DFT results

r2SCAN meta-GGA gives a randomly substituted solid solution of Hf0.767Sc0.233N [Fm-3m, cubic] a formation enthalpy of -2.00 eV/atom. r²SCAN+rVV10 gives As2Se [P-3m1, trigonal] a plasma energy of 1.16 eV, a root-mean-square Fermi velocity of 4.18 ×10⁵ m/s, a resistivity–mean free path product (ρλ) of 162 ×10⁻¹⁶ Ω m², a minimum plasma energy ħω_p of 1.05 eV, a maximum plasma frequency of 1.20 eV and a resistivity × MFP along the best axis of 156 ×10⁻¹⁶ Ω m². r2SCAN meta-GGA predicts that Zn2Ca3Si3 [Cmcm, orthorhombic] has a real part of the relative permittivity at 633 nm of 11 and an ε″(633 nm) of 17. r2SCAN meta-GGA predicts that Zr3Sn2 [P4/mbm] has a formation enthalpy of -0.57 eV/atom.